Calculated properties

Task: estimate the r²SCAN result for Ba2CaSnS4 [No. 10].
Answer: direction-averaged optical dielectric constant 5.942 and orientationally averaged refractive index in the long-wavelength limit 2.438

Q: What does PBEsol give for PbCdSTe [No. 160] (remark: doubtful)?
A: The direction-averaged optical dielectric constant is 9.457 and the orientationally averaged refractive index in the long-wavelength limit is 3.075.